Formula, Symmetry, Functional, Result
Zn₂SnO₄ (zinc orthostannate), No. 65, rigid-ion Morse (force field), volume of the unit cell (Z = 2) 162.6 Å³
SbPI₆, No. 146, r2SCAN+rVV10, unit-cell volume (hexagonal axes) 963.1 Å³; number of atoms in the cell 24
ScCaSe₂, No. 166, DFT-PBEsol, cell volume V (hexagonal axes) 263.6 Å³; number of formula units Z 3; volume per atom 21.97 Å³
Li2Mn3Sb2O12, R-3, DFT (r2SCAN), "unit cell volume (hexagonal axes, Z = 3) 655.5 Å³"
Ta₅Ge₃, No. 140, vdW-DF-cx, cell volume 522.6 Å³; number of atoms in the cell 32
ordered Ge₀.₇₅Si₀.₂₅, No. 51, rSCAN, unit-cell volume (8 atoms) 177.4 Å³
SbO₅P, No. 15, DFT (r2SCAN), volume of the conventional unit cell (Z = 4) 348.9 Å³
Nb3Te2, I4/mmm, rev-vdW-DF2, unit-cell volume 223.4 Å³; number of atoms in the cell 10; volume per atom 22.34 Å³
L21 InMnNi₂, -, DFT (r2SCAN), volume of the conventional unit cell (Z = 4) 218.9 Å³
Zr4Si5Ge3, Cm, hybrid DFT (HSE06), cell volume V (24 atoms) 410.6 Å³; volume per atom 17.11 Å³
HgLiRbF₆, No. 149, DFT (r2SCAN), volume of the conventional unit cell (9 atoms) 155.4 Å³
SrCoF6, R-3, DFT (r2SCAN), "unit cell volume (hexagonal axes, 24 atoms) 328.3 Å³"
PF₃ (phosphorus trifluoride), No. 62, r2SCAN+rVV10, unit cell volume 259.7 Å³; number of atoms in the cell 16
SnGe₂SiO₈, No. 12, MACE-MPA-0 (machine-learned potential), unit-cell volume 238.0 Å³; number of formula units Z 2
Al₄GaAs₅, No. 160, hybrid DFT (HSE06), unit cell volume (hexagonal axes) 688.5 Å³; number of formula units Z 3; volume per atom 22.95 Å³
CaTa₂O₆ (calcium metatantalate), No. 123, DFT (r2SCAN), cell volume V (Z = 1) 120.7 Å³; volume per atom 13.41 Å³
S6O18, R-3, r2SCAN+D4, "volume of the conventional unit cell (hexagonal axes, Z = 3) 1041 Å³"
Nb₄Mn, No. 12, DFT-PBEsol, volume of the conventional unit cell (Z = 2) 160.7 Å³; volume per atom 16.07 Å³
Ga₂InSbAs₂, No. 156, PBE+D3, unit cell volume (Z = 1) 164.9 Å³
Tl₃PO₄ (thallous phosphate), No. 44, r2SCAN+rVV10, unit cell volume 283.0 Å³; number of formula units Z 2
Zr₂CSb, No. 194, SevenNet-l3i5 (machine-learned potential), volume of the unit cell (8 atoms) 146.1 Å³
In₃Y₆O₂, No. 139, r2SCAN+D3(BJ)-ATM, cell volume V 535.8 Å³; number of formula units Z 2
Pt₅CoHf₂, No. 38, DFT (r2SCAN), cell volume (Z = 2) 250.9 Å³; volume per atom 15.68 Å³
AlB2-type magnesium diboride, No. 191, DFT-PBEsol, conventional cell volume 28.43 Å³; number of formula units Z 1